Calculated properties

SCAN gives perovskite YTiO3 (space group Pnma) an aggregate shear modulus of 84.4 GPa, an E (polycrystalline average) of 221 GPa, an isotropic Poisson's ratio of 0.311, a single-crystal elastic constant C11 of 322 GPa, a single-crystal elastic constant C12 of 155 GPa and a single-crystal elastic constant C13 of 166 GPa. DFT (r2SCAN) predicts that CaBe2As2 (space group P-3m1) has a splitting of the top two valence bands of 0.00 eV. HSEsol gives Ag4MgZn7In4Te16 (space group I-4) a computed energy band gap of 1.55 eV. DFT (r2SCAN) gives SrHf4S8 (space group R-3m) a (ρλ)_max (worst transport axis) of 249 ×10⁻¹⁶ Ω m². r2SCAN with hybrid band edges gives a-Lu0.6Ga0.4O1.5 in contact with 4H-SiC (remark: a learned potential made the glass; this method failed a lab check: barrier for electrons) a conduction-edge offset (insulator relative to the semiconductor) of 0.002 eV. DFT (r2SCAN) gives Ba2TmCu3O6 (space group P4/mmm) a Pugh's ratio B/G of 2.20, a longitudinal sound velocity of 4.96 km/s, a transverse elastic wave velocity v_t of 2.64 km/s, an average sound velocity of 2.95 km/s, a characteristic Debye temperature Θ of 360 K and a minimum lattice thermal conductivity κ_min of 0.96 W/(m·K). r2SCANh predicts that RhSnTe (space group P21/c) (-1.5% biaxial strain in the (010) plane) has a computed energy band gap of 0.60 eV. DFT (r2SCAN) gives CsMgAsO4 (space group R-3) a per-atom electron population of the occupied Cs(5p) states of 5.9, a Cs 5p-band center vs. VBM (occupied states) of -6.18 eV, a per-atom electron population of the occupied As(4s) states of 0.5, an As 4s-band center vs. VBM (occupied states) of -7.87 eV, a per-atom electron population of the occupied As(4p) states of 1.2 and an As 4p-band center vs. VBM (occupied states) of -4.14 eV. PBEsol+D3(BJ) predicts that BaSnN2 (space group I-42d) has a hole effective mass (harmonic mean over directions) of 1.148 m0. DFT (r2SCAN) gives CaMg3Ga4 (space group P4/mmm) a G-modulus of 19.5 GPa, an elastic modulus of 51.7 GPa, a Poisson ratio (ν) of 0.33, a density of 4.09 g/cc, a bulk modulus B of 49.6 GPa and a universal anisotropy index A^U of 1.3. r2SCAN+rVV10 with HSE06 band edges gives Fm-3m SrS(100) on F-43m NbRuSb(100) a valence band offset E_v(film) − E_v(substrate) of -2.57 eV and a conduction band offset E_c(film) − E_c(substrate) of -0.145 eV. DFT (r2SCAN) predicts that rhombohedral antimony (space group R-3m) has a bulk elastic modulus of 34 GPa. Measurements on it find a bulk modulus of 42 GPa (trigonal). r2SCAN + SOC predicts that AlCr4S8 (space group F-43m) has a μ_orb of Cr (spins ∥ a) of -0.025 μB. r2SCAN+rVV10 predicts that Cs6SBr4 (space group R-3c) has a per-atom electron population of the occupied Cs(5p) states of 6.0, a Cs 5p-band center vs. VBM (occupied states) of -8.62 eV, a per-atom electron population of the occupied S(3p) states of 5.5, a S 3p-band center vs. VBM (occupied states) of -0.08 eV, a per-atom electron population of the occupied Br(4p) states of 5.8 and a Br 4p-band center vs. VBM (occupied states) of -2.71 eV. DFT (r2SCAN) predicts that NbVCrFe (space group F-43m) has a plasma energy ħω_p of 4.90 eV, a root mean square (RMS) electron velocity on the Fermi surface of 4.18 ×10⁵ m/s, a ρ_0λ product of 9.18 ×10⁻¹⁶ Ω m² and a degree of spin polarization of the current of -4 %. DFT (r2SCAN) gives YRu2AlC (space group Cmcm) a reflectivity (450 nm) of 48 %, a reflectivity (550 nm) of 49 %, a reflectivity (633 nm) of 52 % and a reflectivity (650 nm) of 53 %. PET-OMat-S (machine-learned potential) gives Mg2RuGa3 (space group R-3m) a lowest zone-center optical phonon frequency (negative if imaginary) of 34.54 1/cm. r2SCAN shifted to the HSE06 gap predicts that NiMo2Re2S8 (space group Imm2) has a computed blueshift of the absorption onset from the bandgap of 0.06 eV, a direct optical absorption onset E_onset at 10 μm⁻¹ of 1.76 eV, an α at 589 nm (direct transitions only) of 12 per μm and a theoretical maximum power conversion efficiency of a 0.5 μm thick solar cell from direct absorption of 28.5 %. PBEsol+DMFT gives corundum-type V2O3 (space group R-3c) (at 6 GPa) a long-time d-shell moment in the paramagnet (maximum over sites) of 1.550 μB, a largest instantaneous d-shell moment m_inst of 2.037 μB and a QP mass enhancement of 4.521. r2SCAN shifted to the HSE06 gap predicts that K4ThO4 (space group C2/m) has a zero-frequency electronic refractive index of 1.73, a clamped-ion dielectric permittivity ε(∞) of 2.98, an index of refraction n for 589 nm light of 1.78, a double refraction at long wavelengths of 0.047, a birefringence at a wavelength of 589 nm of 0.063 and a direct optical absorption onset E_onset at 1 μm⁻¹ of 2.79 eV. DFT (r2SCAN) predicts that Nb14MoSn (space group P4/mmm) has a per-atom electron population of the occupied Sn(5p) states of 2.8 and a Sn 5p-band center vs. E_F (occupied states) of -3.41 eV. SevenNet-0 (machine-learned potential) predicts that LaScAl2O6 (space group P4/mmm) has a cell volume per atom of 10.4 Å³/atom. DFT (r2SCAN) predicts that Li2Cu4TiWTe8 (space group I-4m2) (carriers: holes, per-atom: 0.1) has an Allen–Dynes log-average phonon frequency (0.1 holes/atom, r2SCAN) of 5.4 meV. DFT (r2SCAN) gives AgAu (space group Pmma) a mean Bader charge on silver atoms of 0.22 e and a mean Bader charge on gold atoms of -0.22 e.